Simulation summary

Calculations on palladium(II) selenate (C2/c) (at 300 K) with r2SCAN yield a κL ∥ a (within one 100 nm grain) of 4.8 W m⁻¹ K⁻¹, a lattice thermal conductivity along the b axis within a single 100 nm grain of 1.5 W m⁻¹ K⁻¹ and a phonon thermal conductivity in the c direction inside one 100 nm grain of 4.7 W m⁻¹ K⁻¹.